Calculated properties

Neutral V_{Sc} (site 1 of 3) in Sc4TeSe3 [Pmmm] (32-atom cell) was studied in r2SCAN, where its density of states N(E) averaged over approximately EF ± 0.4 eV equals 0.589 states/eV per atom. Within r2SCAN+rVV10 with HSE06 band edges, MgS (100)/La2Si2O7 (011) is found to have a ΔEv (MgS relative to La2Si2O7) of 2.32 eV and a ΔEc (MgS relative to La2Si2O7) of -0.789 eV.